Simulation summary

Ga4PAs2Sb (I-4) / r2SCAN+rVV10 / unit cell volume: 371.7 Å³ / number of atoms in the cell: 16
BrHSr (P4/nmm) / GGA-PBEsol / cell volume V: 125.0 Å³ / number of formula units Z: 2
Hf3O8Zr (I-42m) / vdW-DF-cx / unit-cell volume: 266.1 Å³ / number of formula units Z: 2
CuO4Tc (P3_121) / r²SCAN / volume of the conventional unit cell (Z = 3): 295.9 Å³
cubic perovskite BaO3Ti / GGA-PBEsol / unit cell volume: 63.25 Å³ / number of atoms in the cell: 5 / volume per atom: 12.65 Å³
BiTi (P2_13) / HSE06 / unit cell volume (8 atoms): 168.9 Å³
WZ AsGa / GGA-PBEsol / cell volume: 90.64 Å³ / number of formula units Z: 2 / volume per atom: 22.66 Å³
CMo2N3Zr2 (Cmmm) / PET-OMat-S (machine-learned potential) / unit cell volume (Z = 2): 181.8 Å³
vacancy-ordered double perovskite Cl6Cs2Sn (Fm-3m) / GGA-PBEsol / unit cell volume: 1101 Å³ / number of formula units Z: 4
CGe3Sn4 (P3m1) / GGA-PBEsol / unit cell volume (Z = 1): 200.7 Å³
tetragonal WSi2 (I4/mmm) / GGA-PBEsol / unit cell volume: 80.48 Å³ / number of formula units Z: 2
La2NiO4 (Fmmm) / r²SCAN / unit cell volume (Z = 4): 374.8 Å³ / volume per atom: 13.38 Å³
rock-salt IRb (Fm-3m) / optB88-vdW / conventional cell volume (Z = 4): 390.9 Å³ / volume per atom: 48.86 Å³
BaHfAs2O8 (P-3) / rMS-RPBEl / unit-cell volume: 199.6 Å³ / number of formula units Z: 1
In5La2Sn (Pbam) / r²SCAN / cell volume V: 435.4 Å³ / number of atoms in the cell: 16
Al8LaSr3 (Pmma) / r²SCAN / cell volume V (24 atoms): 595.7 Å³
Ru5Ta (Cmmm) / GGA-PBEsol / volume of the unit cell: 168.8 Å³ / number of atoms in the cell: 12
InSn4Te2 (R-3m) / r²SCAN / conventional cell volume (hexagonal axes, 42 atoms): 1490 Å³ / volume per atom: 35.48 Å³
Al4Ge (I4/m) / HSE06 / unit cell volume (Z = 2): 166.7 Å³ / volume per atom: 16.67 Å³
Na3LiBe2F8 (P21/c) / r²SCAN / unit cell volume: 590.2 Å³ / number of atoms in the cell: 56
O4TiV (I-4m2) / PET-OMat-S (machine-learned potential) / unit cell volume (12 atoms): 139.3 Å³
As2Ga6N3P (P3m1) / PET-OMAD-S (machine-learned potential) / unit cell volume (Z = 2): 388.5 Å³ / volume per atom: 16.19 Å³
HgTe2Zn (I-42d) / N12 / unit cell volume (16 atoms): 504.3 Å³
Cs3Mo6O38P10 (P-1) / r2SCAN+U / volume of the conventional unit cell (Z = 1): 851.6 Å³